Calculations on a (110)-cut slab of ScIrGa$_2$ (thickness: approx. 8 Å, indexing: ordered cell) with DFT-r2SCAN yield a density of states N(E) averaged over approximately E$_F$ ± 0.2 eV of 0.560 states/eV per atom.
With DFT-PBEsol, we obtain for BaRu$_2$SbP (I4mm) a density of states N(E) averaged over approximately E$_F$ ± 0.2 eV of 0.404 states/eV per atom, a G$_{Hill}$ of 41.62 GPa, a Hill Young's modulus E$_H$ of 106.2 GPa, a C11 of 166.6 GPa, a C12 of 77.31 GPa and a C13 of 59.61 GPa.
Calculations on Si$_2$GeSn (P3m1) (at a pressure of 0.5 GPa) with optB88-vdW yield a density of states N(E) averaged over approximately E$_F$ ± 0.2 eV of 0.120 states/eV per atom.
With PBEsol+SOC, we obtain for L10 ZnPt a density of states N(E) averaged over approximately E$_F$ ± 0.2 eV of 0.226 states/eV per atom.
With WC, we obtain for C11b molybdenum digermanide (uniaxial strain ∥ [001]: +1.6%, transverse dimensions constant) a density of states N(E) averaged over approximately E$_F$ ± 0.2 eV of 0.275 states/eV per atom and a mean magnitude of the group velocity on the Fermi surface of 3.843 10⁵ m/s.
With DFT-HSE06, we obtain for Ge$_6$O (P$\bar{3}$1m) (remark: doubtful) a density of states N(E) averaged over approximately E$_F$ ± 0.2 eV of 0.429 states/eV per atom.
Calculations on ZrV (P4/nmm) with DFT (LDA) yield a density of states N(E) averaged over approximately E$_F$ ± 0.2 eV of 1.160 states/eV per atom and a mean magnitude of the group velocity on the Fermi surface of 2.716 10⁵ m/s.
With SCAN+rVV10, we obtain for TiTa$_2$C$_2$ (Immm) (with the lattice vectors of HfTa$_2$C$_2$) a density of states N(E) averaged over approximately E$_F$ ± 0.2 eV of 0.354 states/eV per atom.
Calculations on Hf$_2$Co$_2$Ag (P4/mbm) with vdW-DF3-opt2 yield a density of states N(E) averaged over approximately E$_F$ ± 0.2 eV of 0.885 states/eV per atom.
Calculations on a (1 1 0)-oriented AgCu$_9$ surface (Pmmm) (8.3 Å slab) with r2SCAN+rVV10 (remark: doubtful) yield a density of states N(E) averaged over approximately E$_F$ ± 0.2 eV of 0.363 states/eV per atom.
Calculations on VCo (Pm$\bar{3}$m) with DFT-PBEsol yield a density of states N(E) averaged over approximately E$_F$ ± 0.2 eV of 1.087 states/eV per atom, a mean magnitude of the group velocity on the Fermi surface of 2.610 10⁵ m/s, a spin polarization near the Fermi level of 66.07 % and a largest local spin magnetic moment μ$_{spin}$ of 1.179 Bohr magnetons.
Calculations on WMo3N4 (P3m1) with DFT-r2SCAN yield a density of states N(E) averaged over approximately E$_F$ ± 0.2 eV of 0.662 states/eV per atom.